orthorhombic BaY (Cmmm, no. 65) by r2SCAN meta-GGA -> formation energy 0.31 eV atom⁻¹
Ba3ZrP3 (Cmce) by r²SCAN+rVV10 -> formation energy -1.28 eV atom⁻¹
Pd4Ge (P-1) by r2SCAN meta-GGA -> formation energy -0.34 eV atom⁻¹
monoclinic ZrVS4 (P2/m, no. 10) by BEEF-vdW (remark: doubtful: it relaxed to a cell whose proportions differ from the given one's by over 8%) -> formation energy -1.18 eV atom⁻¹
trigonal HfVSe2Te2 (P-3m1, no. 164) by rMS-RPBEl (remark: doubtful: it includes the strain energy of another functional's geometry) -> formation energy -0.66 eV atom⁻¹
Ba3Bi2Se6 (C2/m) by r²SCAN+rVV10 -> formation energy -1.48 eV atom⁻¹
cubic LiZrIrNi (F-43m, no. 216) by r2SCAN meta-GGA -> formation energy -0.45 eV atom⁻¹
tetragonal MnCo2Al5 (I4/mmm, no. 139) by MACE-MPA-0 (machine-learned potential) -> formation energy -0.38 eV atom⁻¹
tetragonal TiCoNiZn (I-4m2, no. 119) by vdW-DF-C09 (remark: doubtful: it includes the strain energy of another functional's geometry) -> formation energy -0.45 eV atom⁻¹
triclinic C14H28Eu2N4O24 (P-1, no. 2) by r²SCAN+rVV10 -> formation energy -1.00 eV atom⁻¹
triclinic Sr5Sc12TeSe24 (P1, no. 1) by HSEsol -> formation energy -1.93 eV atom⁻¹
hexagonal RhAl3 (P63/mmc, no. 194) by DFT (PBEsol) -> formation energy -0.64 eV atom⁻¹